Task: estimate the r2SCAN+rVV10 result for NpHI6 [C2/m].
Answer: atomisation energy per atom 2.60 eV/atom, density ρ 5.32 g/cm3 and formation enthalpy with spin-orbit coupling -0.619 eV/atom

Q: What does r2SCAN meta-GGA give for PuAu2Zn [R-3m]?
A: The atomisation energy per atom is 3.34 eV/atom, the density ρ is 14.04 g/cm3 and the formation enthalpy with spin-orbit coupling is -0.446 eV/atom.

Q: What does r2SCAN meta-GGA give for BaSr6Ca8 [R-3]?
A: The atomisation energy per atom is 1.95 eV/atom and the density ρ is 2.17 g/cm3.